Simulation summary

We ran r2SCAN on Sn$_{2}$Pt$_{5}$Ca in Immm, No. 71 and found that its D(E$_{F}$) is 0.35 per eV per atom.
We ran r2SCAN+rVV10 on U$_{2}$AgNa$_{3}$Se$_{6}$ in C2/m, No. 12 and found that its D(E$_{F}$) is 0.17 per eV per atom.
When Zn$_{3}$Ni$_{2}$Ti$_{2}$ in R$\bar{3}$m, No. 166 is calculated with r2SCAN, the D(E$_{F}$) is 0.34 per eV per atom.
When Pt$_{4}$Ca$_{2}$P$_{3}$ in I$\bar{4}$m2, No. 119 is calculated with r2SCAN, the D(E$_{F}$) is 0.58 per eV per atom.
We ran r2SCAN on ZrYB$_{4}$ in Immm, No. 71 and found that its D(E$_{F}$) is 0.20 per eV per atom.
We ran r2SCAN on RhAuSn4 in P4/mmm and found that its D(E$_{F}$) is 0.33 per eV per atom.
When Sc$_{3}$Y$_{13}$ in Amm2, No. 38 is calculated with r2SCAN, the D(E$_{F}$) is 0.86 per eV per atom.
When CoTeI in Pmmn, No. 59 is calculated with r2SCAN+rVV10, the D(E$_{F}$) is 0.28 per eV per atom.